First-principles data

According to PBE, Sr2Pd2Al (Fdd2, No. 43) has a magnetic moment of 0.00 μB/formula unit.
According to PBEsol, CoPt2Pd2 (I4/mmm, No. 139) has a total magnetic moment of 3.10 μB/formula unit.